Computed values

ordered BaIn₁.₅Ga₀.₅ (Cm) was studied in DFT-r2SCAN, where its N_5d(E_F) of Ba in states/(eV·Ba atom) equals 0.16, its N_5s(E_F) of In in states/(eV·In atom) equals 0.031, its N_5p(E_F) of In in states/(eV·In atom) equals 0.14, its N_4s(E_F) of Ga in states/(eV·Ga atom) equals 0.047 and its N_4p(E_F) of Ga in states/(eV·Ga atom) equals 0.14.
Y₂ZnGa₈ (P4/mmm) was studied in DFT-r2SCAN, where its N_4d(E_F) of Y in states/(eV·Y atom) equals 0.40, its N_3d(E_F) of Zn in states/(eV·Zn atom) equals 0.022, its N_4s(E_F) of Ga in states/(eV·Ga atom) equals 0.081 and its N_4p(E_F) of Ga in states/(eV·Ga atom) equals 0.25.
ScMgIr₂ (P4/mmm) was studied in DFT-r2SCAN, where its N_3d(E_F) of Sc in states/(eV·Sc atom) equals 0.23 and its N_5d(E_F) of Ir in states/(eV·Ir atom) equals 0.27.
Sc₃Ti (P6₃/mmc) was studied in DFT-r2SCAN, where its N_3d(E_F) of Sc in states/(eV·Sc atom) equals 0.95 and its N_3d(E_F) of Ti in states/(eV·Ti atom) equals 1.19.
Within DFT-r2SCAN, L12 uranium trialuminide is found to have a N_6d(E_F) of U in states/(eV·U atom) of 0.48, a N_5f(E_F) of U in states/(eV·U atom) of 0.90 and a N_3p(E_F) of Al in states/(eV·Al atom) of 0.17.
Within DFT-r2SCAN, ordered Ba₀.₅Sr₀.₅Pt (Amm2) is found to have a N_5d(E_F) of Ba in states/(eV·Ba atom) of 0.060, a N_4d(E_F) of Sr in states/(eV·Sr atom) of 0.053 and a N_5d(E_F) of Pt in states/(eV·Pt atom) of 0.076.
Au₅Bi₄ (I4/mmm) was studied in DFT-r2SCAN, where its N_5d(E_F) of Au in states/(eV·Au atom) equals 0.070, its N_6s(E_F) of Bi in states/(eV·Bi atom) equals 0.018 and its N_6p(E_F) of Bi in states/(eV·Bi atom) equals 0.46.
Within DFT-r2SCAN, MnIrPtGa (I4̄m2) is found to have a N_3d(E_F) of Mn in states/(eV·Mn atom) of 0.15, a N_5d(E_F) of Ir in states/(eV·Ir atom) of 0.26, a N_5d(E_F) of Pt in states/(eV·Pt atom) of 0.14, a N_4s(E_F) of Ga in states/(eV·Ga atom) of 0.011 and a N_4p(E_F) of Ga in states/(eV·Ga atom) of 0.13.
Within DFT-r2SCAN, TaMn3Ni12 (P4/mmm) is found to have a N_5d(E_F) of Ta in states/(eV·Ta atom) of 0.44, a N_3d(E_F) of Mn in states/(eV·Mn atom) of 0.23 and a N_3d(E_F) of Ni in states/(eV·Ni atom) of 0.52.
Within DFT-r2SCAN, Fe₂Rh₉Ir (P4/mmm) is found to have a N_3d(E_F) of Fe in states/(eV·Fe atom) of 0.49, a N_4d(E_F) of Rh in states/(eV·Rh atom) of 0.94 and a N_5d(E_F) of Ir in states/(eV·Ir atom) of 1.25.
Hf4AlC2S (P-6m2) was studied in DFT-r2SCAN, where its N_5d(E_F) of Hf in states/(eV·Hf atom) equals 0.32, its N_3p(E_F) of Al in states/(eV·Al atom) equals 0.11, its N_2p(E_F) of C in states/(eV·C atom) equals 0.022 and its N_3p(E_F) of S in states/(eV·S atom) equals 0.019.
SrMg₆In₂ (P4/mmm) was studied in DFT-r2SCAN, where its N_4d(E_F) of Sr in states/(eV·Sr atom) equals 0.40, its N_5s(E_F) of In in states/(eV·In atom) equals 0.069 and its N_5p(E_F) of In in states/(eV·In atom) equals 0.60.
Ba₃Ag₃In₈ (Immm) was studied in DFT-r2SCAN, where its N_5d(E_F) of Ba in states/(eV·Ba atom) equals 0.54, its N_4d(E_F) of Ag in states/(eV·Ag atom) equals 0.044, its N_5s(E_F) of In in states/(eV·In atom) equals 0.051 and its N_5p(E_F) of In in states/(eV·In atom) equals 0.34.
Within DFT-r2SCAN, Ca₃IrSi₃ (Cmcm) is found to have a N_3d(E_F) of Ca in states/(eV·Ca atom) of 0.31, a N_5d(E_F) of Ir in states/(eV·Ir atom) of 0.50 and a N_3p(E_F) of Si in states/(eV·Si atom) of 0.38.
MnCu5Zn8 (C2) was studied in DFT-r2SCAN, where its N_3d(E_F) of Mn in states/(eV·Mn atom) equals 0.52, its N_3d(E_F) of Cu in states/(eV·Cu atom) equals 0.062 and its N_3d(E_F) of Zn in states/(eV·Zn atom) equals 0.005.
Within DFT-r2SCAN, Ca₂YMg (P4mm) is found to have a N_3d(E_F) of Ca in states/(eV·Ca atom) of 0.62 and a N_4d(E_F) of Y in states/(eV·Y atom) of 1.36.
Within DFT-r2SCAN, LaRhC₂ (P4₁) is found to have a N_5d(E_F) of La in states/(eV·La atom) of 0.079, a N_4f(E_F) of La in states/(eV·La atom) of 0.013, a N_4d(E_F) of Rh in states/(eV·Rh atom) of 0.082 and a N_2p(E_F) of C in states/(eV·C atom) of 0.028.
Within DFT-r2SCAN, AuZnAl (F4̄3m) is found to have a N_5d(E_F) of Au in states/(eV·Au atom) of 0.073, a N_3d(E_F) of Zn in states/(eV·Zn atom) of 0.010 and a N_3p(E_F) of Al in states/(eV·Al atom) of 0.53.
Within DFT-r2SCAN, LaFeSb₂ (Pmma) is found to have a N_5d(E_F) of La in states/(eV·La atom) of 0.34, a N_4f(E_F) of La in states/(eV·La atom) of 0.074, a N_3d(E_F) of Fe in states/(eV·Fe atom) of 0.70, a N_5s(E_F) of Sb in states/(eV·Sb atom) of 0.018 and a N_5p(E_F) of Sb in states/(eV·Sb atom) of 0.17.
Within DFT-r2SCAN, Sc₅MgAl₄ (P4/mmm) is found to have a N_3d(E_F) of Sc in states/(eV·Sc atom) of 0.72 and a N_3p(E_F) of Al in states/(eV·Al atom) of 0.13.
La₂MgCu₄Si₃ (P4̄m2) was studied in DFT-r2SCAN, where its N_5d(E_F) of La in states/(eV·La atom) equals 0.78, its N_4f(E_F) of La in states/(eV·La atom) equals 0.077, its N_3d(E_F) of Cu in states/(eV·Cu atom) equals 0.11 and its N_3p(E_F) of Si in states/(eV·Si atom) equals 0.36.
Nb₁₂Sn₃As (Pmmm) was studied in DFT-r2SCAN, where its N_4d(E_F) of Nb in states/(eV·Nb atom) equals 1.37, its N_5s(E_F) of Sn in states/(eV·Sn atom) equals 0.033, its N_5p(E_F) of Sn in states/(eV·Sn atom) equals 0.31, its N_4s(E_F) of As in states/(eV·As atom) equals 0.031 and its N_4p(E_F) of As in states/(eV·As atom) equals 0.16.
Within r²SCAN+U, LaNiO₃ (Pm3̄m) is found to have a N_5d(E_F) of La in states/(eV·La atom) of 0.002, a N_4f(E_F) of La in states/(eV·La atom) of 0.002, a N_3d(E_F) of Ni in states/(eV·Ni atom) of 0.15 and a N_2p(E_F) of O in states/(eV·O atom) of 0.11.
Within DFT-r2SCAN, BaCa4Pd2 (Ima2) is found to have a N_5d(E_F) of Ba in states/(eV·Ba atom) of 1.16, a N_3d(E_F) of Ca in states/(eV·Ca atom) of 0.46 and a N_4d(E_F) of Pd in states/(eV·Pd atom) of 0.073.